{"compound": "Pd2Te3", "space_group": "Cmcm", "method": "r²SCAN+rVV10", "minimum Pd–Te interatomic distance [Å]": 2.61}
{"compound": "F6Li2Pu", "space_group": "P-31m", "method": "r²SCAN+U", "minimum Li–F interatomic distance [Å]": 2.00, "minimum Pu–F interatomic distance [Å]": 2.18}
{"compound": "La5Co2B6", "space_group": "R-3m", "method": "r²SCAN", "minimum B–B interatomic distance [Å]": 1.81, "minimum Co–B interatomic distance [Å]": 2.12, "minimum La–B interatomic distance [Å]": 2.78, "minimum La–Co interatomic distance [Å]": 3.22}
{"compound": "ZrCoGa", "space_group": "P-62m", "method": "r²SCAN", "minimum Co–Ga interatomic distance [Å]": 2.50, "minimum Zr–Ga interatomic distance [Å]": 2.73}
{"compound": "Cl6CsNaTh", "space_group": "P-31c", "method": "r²SCAN+rVV10", "minimum Th–Cl interatomic distance [Å]": 2.69, "minimum Na–Cl interatomic distance [Å]": 2.78, "minimum Cs–Cl interatomic distance [Å]": 3.44}
{"compound": "TmPdZn", "space_group": "P-62m", "method": "r²SCAN", "minimum Pd–Zn interatomic distance [Å]": 2.62, "minimum Tm–Pd interatomic distance [Å]": 2.89}
{"compound": "BiCaPd4", "space_group": "F-43m", "method": "r²SCAN", "minimum Pd–Pd interatomic distance [Å]": 2.70, "minimum Ca–Pd interatomic distance [Å]": 3.17, "minimum Pd–Bi interatomic distance [Å]": 3.17}
{"compound": "GeSiTi2Zr2", "space_group": "P4mm", "method": "r²SCAN", "minimum Ti–Si interatomic distance [Å]": 2.68, "minimum Ti–Ge interatomic distance [Å]": 2.72, "minimum Zr–Si interatomic distance [Å]": 2.80, "minimum Zr–Ge interatomic distance [Å]": 2.81}
{"compound": "In3La2Si", "space_group": "Pmm2", "method": "r²SCAN", "minimum In–Si interatomic distance [Å]": 2.59, "minimum In–In interatomic distance [Å]": 2.71, "minimum La–In interatomic distance [Å]": 3.36, "minimum La–Si interatomic distance [Å]": 3.37}
{"compound": "NiSr2Zn3", "space_group": "Pmm2", "method": "r²SCAN", "minimum Ni–Zn interatomic distance [Å]": 2.40, "minimum Zn–Zn interatomic distance [Å]": 2.55, "minimum Sr–Zn interatomic distance [Å]": 3.21, "minimum Sr–Ni interatomic distance [Å]": 3.23}
{"compound": "AlGaPt4Y2", "space_group": "P-3m1", "method": "r²SCAN", "minimum Pt–Al interatomic distance [Å]": 2.61, "minimum Pt–Ga interatomic distance [Å]": 2.61, "minimum Y–Pt interatomic distance [Å]": 2.93}
{"compound": "AtFrMnO6", "space_group": "P312", "method": "r²SCAN+U", "minimum Mn–O interatomic distance [Å]": 1.91, "minimum At–O interatomic distance [Å]": 2.01, "minimum Fr–O interatomic distance [Å]": 3.12}
{"compound": "As2BaIr", "space_group": "Cmcm", "method": "r²SCAN", "minimum Ir–As interatomic distance [Å]": 2.45, "minimum Ba–As interatomic distance [Å]": 3.39}
{"compound": "Pd3PtZn", "space_group": "C2/c", "method": "r²SCAN", "minimum Pd–Zn interatomic distance [Å]": 2.72, "minimum Pd–Pd interatomic distance [Å]": 2.73, "minimum Pd–Pt interatomic distance [Å]": 2.73}
{"compound": "Li2S·5H2O", "space_group": "Cmcm", "method": "r²SCAN+rVV10", "minimum O–H interatomic distance [Å]": 0.98, "minimum Li–O interatomic distance [Å]": 2.10, "minimum H–S interatomic distance [Å]": 2.21}
{"compound": "AlB2Ta5", "space_group": "I4/mcm", "method": "r²SCAN", "minimum B–B interatomic distance [Å]": 2.11, "minimum Ta–B interatomic distance [Å]": 2.42, "minimum Ta–Al interatomic distance [Å]": 2.69}